First-principles data

KBeP (Pnma)
functional: DFT-r2SCAN
average K Bader charge: 0.79 e
average Be Bader charge: 1.60 e
average P Bader charge: -2.39 e

AgCu2VSe4 (P-42m), hole carriers
functional: r2SCAN + SOC
remark: The undoped crystal's own electrons and holes change the coefficient by 10 μV/K or more up to 10¹⁹ per cm³ at 900 K, and the second set's often at heavier doping and lower temperature too. Those values hang on the gap, and on giving electrons and holes the same relaxation time. r2SCAN usually makes a gap too narrow. HSE06 gives these bands a gap of 1.59 eV
thermoelectric power at 900 K and a carrier density of 1e+18 cm⁻³: 450 μV/K
thermoelectric power at 900 K and a carrier density of 1e+19 cm⁻³: 489 μV/K
thermoelectric power at 900 K and a carrier density of 1e+20 cm⁻³: 316 μV/K
thermoelectric power at 900 K and a carrier density of 1e+21 cm⁻³: 139 μV/K

P-6m2 WN(10-12) on top of I-42d CuBS2(110)
functional: r2SCAN+rVV10
minimum distance across the interface d_min: 2.11 angstrom
interface dipole barrier: -0.125 eV

Ca2CoRu3B4 (P-4m2), neutral Ru vacancy, site 1c at 0.5 0.5 0.5, Ru-rich
functional: DFT-r2SCAN
formation energy E_f: 2.49 eV

YPdCuSn (F-43m)
functional: DFT-r2SCAN
average Y Bader charge: 1.64 e
average Pd Bader charge: -1.02 e
average Cu Bader charge: -0.41 e
average Sn Bader charge: -0.21 e

monoclinic NbO(PO4)
functional: DFT-HSE06
computed E_g^dir: 4.10 eV
computed fundamental gap including spin–orbit effects: 4.10 eV

SrLaCrO4 (I4mm)
functional: r2SCAN+U
size of the La NMR quadrupolar coupling C_Q: 65.7 MHz
frequency of the uppermost La NQR line: 14.1 MHz
V_zz(Cr): 3.26 ×10²¹ V/m²
EFG asymmetry parameter η at the Cr site: 0.00
size of the Cr NMR quadrupolar coupling C_Q: 11.8 MHz
frequency of the uppermost Cr NQR line: 5.92 MHz

ScZr3 (Pmm2)
functional: DFT-r2SCAN
average interband contribution to Im(ε) in the 800–2500 nm range: 44

Cu2Al5 (R-3m), neutral Al-on-Cu antisite, 49-atom cell
functional: DFT-PBEsol
electronic DOS in a window of about ±0.4 eV centered on the Fermi energy: 0.353 states/eV per atom

wurtzite GeSi (P63mc)
functional: Meep, on r2SCAN with the gap of HSE06
WGP ER (λ = 365 nm): 29.4 dB
WGP transmittance at 365 nm: 42 %

amorphous Ga2O3, As on Ga's site, mean over sites
functional: DFT-r2SCAN
remark: the same calculation in HSE06 failed its lab check; a learned potential made the glass
(+2/+1) charge transition level above the VBM: 1.96 eV
(+1/0) charge transition level above the VBM: 1.04 eV
(0/-1) charge transition level above the VBM: 3.73 eV
(+2/0) charge transition level above the VBM: 1.50 eV

MnTaWO6 (P42nm)
functional: r2SCAN+U
log-log slope of magnetic moment versus volume: 0.17
bulk modulus: 196 GPa